| Crystal | Symmetry | Theory | Result |
|---|---|---|---|
| Sn3Sb2Te6 | R-3m | r2SCAN+rVV10 | volumetric mass density 6.31 g/cm^3; cohesive energy 2.99 eV atom⁻¹; DOS(E_F) 0.042 per eV per atom |
| cubic Sr16Ge15NbO48 | Fm-3m | r2SCANh | volumetric mass density 6.26 g/cm^3; signed distance to the hull of all other phases (positive above) 79 meV per atom |